Computed values

Formula	Symmetry	System	Theory	Remark	Result
Ba2La2O5	P4/mmm, #123	-	r2SCAN	doubtful	hole effective mass m_h* harmonically averaged over directions 1.012 m_0
Lu2S2BrI	Pmm2, #25	-	LDA	-	hole effective mass m_h* harmonically averaged over directions 0.475 m_0
Bi3NbO7	C2221, #20	-	r2SCAN	doubtful	hole effective mass m_h* harmonically averaged over directions 1.438 m_0
In4SnSe4	Pa-3, #205	-	LDA	-	hole effective mass m_h* harmonically averaged over directions 0.287 m_0
Cs3VO4	Imm2, #44	-	HSE06	doubtful	hole effective mass m_h* harmonically averaged over directions 3.980 m_0
RbAg3S2	C2/m, #12	-	EV93	-	hole effective mass m_h* harmonically averaged over directions 0.874 m_0
AgAsF4	Pmn21, #31	-	AM05	doubtful	hole effective mass m_h* harmonically averaged over directions 4.342 m_0
BaMgO2	P4/nmm	-	r2SCAN	doubtful	hole effective mass m_h* harmonically averaged over directions 1.458 m_0
Mg3CdF8	Cmmm	+1.5% biaxial strain in the (100) plane	r2SCAN	doubtful	hole effective mass m_h* harmonically averaged over directions 1.626 m_0
CsRbTeSe	P3m1, #156	-	sX-LDA	doubtful	hole effective mass m_h* harmonically averaged over directions 1.483 m_0
pseudobrookite-type Sc2TiO5	-	+0.8% biaxial strain in the (001) plane	PBEsol	-	hole effective mass m_h* harmonically averaged over directions 1.395 m_0; energy difference ΔE with respect to the unstrained lattice 1.534 meV atom⁻¹; direction-averaged in-plane stress σ_ip (positive for tension) 2.755 GPa
Ti2N2S	Cmc21	-	r2SCAN	doubtful	hole effective mass m_h* harmonically averaged over directions 1.465 m_0
TiSiC2	P63mc, #186	-	LDA	-	hole effective mass m_h* harmonically averaged over directions 0.537 m_0
ZnWS4	C2/c, #15	-	TASK	doubtful: the gap is so narrow that the bands may be inverted	hole effective mass m_h* harmonically averaged over directions 0.214 m_0
Cu6SnMoS8	F-43m, #216	+5.4% shear strain between [110] and [001]	PBEsol	-	hole effective mass m_h* harmonically averaged over directions 0.421 m_0; energy difference ΔE with respect to the unstrained lattice 5.503 meV atom⁻¹; τ_shear 1.699 GPa
Be2Zn3S4Se	I-4m2, #119	-	PBEsol	-	hole effective mass m_h* harmonically averaged over directions 0.412 m_0; Voigt–Reuss–Hill shear modulus 42.38 GPa; isotropic Young's modulus in the Voigt–Reuss–Hill (VRH) scheme 108.5 GPa; C11 146.1 GPa; C12 34.33 GPa